DFT results

1. Cu2HgSiTe3S [Cm], Co on Cu's site: r²SCAN+rVV10 with HSE06 band edges (remark: further charges may be stable) zero-phonon line for electron capture in charge state +1 0.42 eV, relaxation energy E_rel (electron capture, initial charge +1) 0.17 eV, mean phonon energy ħω for electron capture at q = +1 21 meV, lower-bound Huang-Rhys factor for capture of an electron by the defect with charge +1 8.1, classical CC-diagram barrier to nonradiative electron trapping by a defect of charge +1 0.09 eV, luminescence band maximum for radiative capture of an electron by the defect with charge +1 0.24 eV
2. cotunnite-type BaBrCl: PBEsol, with HSE06's band energies acoustic phonon contribution to electron resistivity (to the nearest 5%) 5 %, momentum relaxation time τ_m of electrons 4 fs, μ_e (best axis, full e–ph matrix elements) 10 cm²/Vs, absolute value of the Seebeck coefficient S at n = 10¹⁸ cm⁻³ (n-type, same model) 470 μV K⁻¹, conduction-band density-of-states mass from the HSE06 band structure 0.85 m0, acoustic scattering fraction of the p-type resistivity ρ_ac/ρ (nearest 5%) 5 %
3. NbCrGa intermetallic [Amm2, no. 38]: r2SCAN orbital-resolved DOS at E_F for Nb 4d (eV⁻¹ per Nb atom) 0.85, orbital-resolved DOS at E_F for Cr 3d (eV⁻¹ per Cr atom) 0.82, orbital-resolved DOS at E_F for Ga 4s (eV⁻¹ per Ga atom) 0.024, orbital-resolved DOS at E_F for Ga 4p (eV⁻¹ per Ga atom) 0.13
4. ordered SrMg0.5Zn3.5 [P-4m2, no. 115]: r2SCAN electron-phonon coupling parameter λ_ep 0.59, relative contribution of the three lowest phonon branches to λ 34 %, SC transition temperature (Tc) 1.4 K, anisotropic superconducting transition temperature 1.4 K, McMillan superconducting critical temperature 1.6 K, Tc (Allen-Dynes) 1.7 K
5. barium dysprosium cobalt oxide (BaDy2CoO5) [Pnma, no. 62]: r²SCAN+U average Bader charge of Ba 1.54 e, average Bader charge of Dy 2.14 e, average Bader charge of Co 1.26 e, average Bader charge of O -1.41 e
6. Pb2HgZnTe4 [Pmm2]: r2SCAN formation energy per atom -0.3 eV atom⁻¹
7. strontium thorium zirconium nitride (Sr2ThZrN4) [P2/m, no. 10]: r2SCAN m_h* along a 0.24 m0, hole effective mass along the b axis 0.56 m0, out-of-plane hole effective mass (⊥ ab) 1.1 m0
8. EuCd2As2 [P-3m1]: r²SCAN+rVV10 interband part of Im ε(ω) at a photon energy of 0.5 eV 10, interband part of Im ε(ω) at a photon energy of 0.75 eV 9.3, interband part of Im ε(ω) at a photon energy of 1 eV 6.7, interband part of Im ε(ω) at a photon energy of 1.25 eV 4.5, interband part of Im ε(ω) at a photon energy of 1.5 eV 4.1, interband part of Im ε(ω) at a photon energy of 2 eV 4.9
9. non-crystalline (PbO)0.228(Bi2O3)0.058(Al2O3)0.13(SiO2)0.585: r²SCAN+rVV10 (remark: a learned potential made the glass) electronic dielectric constant 3.00, relative permittivity ε_r (static) 10.4
10. La2RhSn4 intermetallic [Amm2, no. 38], (110) surface, 6.5 Å thick film: HSE12s (remark: doubtful: it includes the strain energy of another functional's geometry) surface energy 0.8 J m-2
11. cadmium indium tin chloride (CdInSnCl5) [C2/c, no. 15], Mössbauer hyperfine parameters of 119Sn: r²SCAN+rVV10 δ(Sn) relative to CaSnO3 or SnO2 4.37 mm/s, quadrupole splitting (QS) at the Sn site 0.46 mm/s, tin electric field gradient (V_zz) -5.47 ×10²¹ V/m², η of the EFG at Sn 0.33
12. scandium indium telluride (Sc10In3Te3) [P-62m, no. 189]: r2SCAN shear modulus G 46.8 GPa, Young's modulus 116 GPa, Poisson's ratio ν 0.24, crystallographic density D_x 5.27 g/cm³, B 72.4 GPa, elastic anisotropy (universal index) 0.06
13. ordered Sr0.5Ca0.5MgF4 [I-4, no. 82], vacant fluorine site (VF): HSE06 (remark: further charges may be stable; From another starting structure this defect rearranged the whole cell, so a lower form exists, its energies are upper limits, and its levels may be wrong) ε(+/-) − E_v 7.66 eV, E_c − ε(+/-) 1.49 eV
14. Pt4Zn4Ga3 [Immm]: r2SCAN gallium 4p occupation number per atom 2.5, occupied Ga 4p band centre relative to E_F -4.76 eV
15. MgSe2O5 [Pbcn], electrons: r²SCAN + spin-orbit coupling thermoelectric power (TEP) at 300 K with doping of 1e+18 per cubic centimetre -532 μV K⁻¹, thermoelectric power (TEP) at 300 K with doping of 1e+19 per cubic centimetre -335 μV K⁻¹, thermoelectric power (TEP) at 300 K with doping of 1e+20 per cubic centimetre -152 μV K⁻¹, thermoelectric power (TEP) at 300 K with doping of 1e+21 per cubic centimetre -29 μV K⁻¹
16. Sr2Ag9Zn6 intermetallic [P6/mmm, no. 191]: r2SCAN volume 21 A^3/atom